Calculated properties

Y<sub>2</sub>PdGa (space group #123) by MACE-MPA-0 (machine-learned potential) => conventional cell volume 90.33 Å³, number of atoms in the cell 4
Ba<sub>2</sub>Pt<sub>4</sub>GaSn<sub>3</sub> (space group #115) by r2SCAN => conventional cell volume 235.9 Å³, number of formula units Z 1
Y<sub>3</sub>In<sub>4</sub>Al<sub>2</sub> (space group #12) by r2SCAN => conventional cell volume 426.1 Å³, number of formula units Z 2
SrCo2Al9 (space group P6/mmm) by PET-OMat-S (machine-learned potential) => conventional cell volume (Z = 1) 212.2 Å³, volume per atom 17.68 Å³
Mo<sub>3</sub>SSe<sub>3</sub>Te<sub>2</sub> (space group #8) by rev-vdW-DF2 => conventional cell volume 396.6 Å³, number of atoms in the cell 18
Ca<sub>2</sub>CdBi<sub>2</sub> (space group #36) by PBEsol => conventional cell volume 600.4 Å³, number of atoms in the cell 20, volume per atom 30.02 Å³
CaInSeS (space group R3m) by PET-MAD-S 1.6 (machine-learned potential) => conventional cell volume (hexagonal axes, 12 atoms) 296.8 Å³, volume per atom 24.73 Å³
ScRhPtZn (space group #216) by PBEsol => conventional cell volume 238.4 Å³, number of atoms in the cell 16, volume per atom 14.90 Å³
Sr<sub>2</sub>ZnSbAs (space group #11) by r²SCAN+rVV10 => conventional cell volume 306.5 Å³, number of atoms in the cell 10
AgSnSiSe<sub>4</sub> (space group #5) by r2SCAN => conventional cell volume 408.9 Å³, number of formula units Z 2
Ti<sub>4</sub>AlSi<sub>4</sub>Ge<sub>3</sub> (space group #5) by PW91 => conventional cell volume (Z = 2) 366.4 Å³
Ag2PbGeS4 (space group I-4) by PET-MAD-S 1.6 (machine-learned potential) => conventional cell volume 404.5 Å³, number of formula units Z 2, volume per atom 25.28 Å³